{"formula": "Pm-3m YZn(100) on Pbcn Mo2C(111)", "xc": "r²SCAN+rVV10", "ideal work of separation (W_sep) [J m-2]": 3.74, "shortest nearest-neighbor distance across the interface [Å]": 2.05, "Φ(film) − Φ(substrate) [eV]": 0.245}